Simulation summary

r2SCAN meta-GGA predicts that CuPO3 [R-3] has a density of 3.08 g/cm³, an energy above competing phases of 73 meV/atom and a cohesive energy of 4.86 eV/atom.
HSE06 hybrid DFT predicts that orthorhombic Cd₃SeS₂ [Fdd2] has a calculated band gap of 1.86 eV.